{"compound": "Nb5Ni", "space_group": "Cmmm", "method": "PBEsol+DMFT", "γel [mJ/(mol K²)]": 16.470}
{"compound": "alpha-titanium (Ti)", "space_group": "P63/mmc", "system": "uniaxial strain ε = -1.6% along [1-100]", "method": "PBEsol+DMFT", "γel [mJ/(mol K²)]": 2.665, "measured": "unstrained Ti (hcp, P63/mmc): Sommerfeld coefficient 3.35 mJ/(mol K²) (specific heat)"}
{"compound": "TaNi", "space_group": "P21/m", "method": "PBEsol+DMFT", "γel [mJ/(mol K²)]": 5.692}
{"compound": "LaCoSb", "space_group": "I41md", "system": "on the lattice of LaCoAs", "method": "PBEsol+DMFT", "γel [mJ/(mol K²)]": 10.959}